Computed values

Sr₂CaBi₂ in P3̄m1, (101̄1) face, Sr-terminated, with Bi beneath
functional: r2SCAN+rVV10
mean tensile surface stress (τ_11 + τ_22)/2: 0.8 N/m

UPdSb in P6₃/mmc, (101̄0) face, terminated by half a plane of U, with PdSb beneath
functional: r2SCAN
mean tensile surface stress (τ_11 + τ_22)/2: -1.3 N/m